Computed values

Task: estimate the PBEsol result for CaPbTe2 (P4/mmm, no. 123) (remark: doubtful).
Answer: mixing enthalpy with respect to Fm-3m CaTe and Fm-3m PbTe 15.92 meV per atom